We ran r²SCAN with HSE06 band edges on a lattice vacancy (Vac_Ge) in 4H-Ge (site 4e at 0 0 0.09, in the growth that favours it most) (remark: In silicon so small a cell misses the pairing of the vacancy's bonds, so +1 comes out stable, which it isn't, and in r2SCAN the levels were 0.4 eV off) and found that its E_f(q = 0, EF = E_VBM) is 2.88 eV, its E_f(q = -1, EF = E_VBM) is 2.90 eV, its E_f(q = -2, EF = E_VBM) is 2.99 eV and its E_f(q = -3, EF = E_VBM) is 3.87 eV. When Pt2AgAu4 (P1, No. 1) is calculated with r2SCAN meta-GGA, the electronic density of states at the Fermi level N(EF) is 0.36 per eV per atom. In the lab, unstrained C (diamond, Fd-3m) shows a highest zone-centre phonon of 1332 cm⁻¹ (single crystal, T2g, Raman). We ran DFT-LDA on rhombohedral graphite (C) (R-3m, No. 166) (+2% uniaxial strain along [11-20]) (remark: without LO-TO splitting) and found that its highest-frequency Γ mode without LO–TO splitting is 1561 cm-1. We ran r2SCAN meta-GGA on SrHfPt (P4/nmm, No. 129) and found that its resistivity–mean free path product along the worst axis is 92.3 ×10⁻¹⁶ Ω m².